Calculated properties

Within r2SCAN meta-GGA, TaMo2MnRu2 (space group I4/mmm) is found to have a unit cell volume of 349.4 Å³ and a number of formula units Z of 4. Within r2SCAN meta-GGA, Ti3Mn2LiO8 (space group R-3m, rhombohedral) is found to have a volume of the conventional unit cell (hexagonal axes) of 456.5 Å³ and a number of atoms in the cell of 42.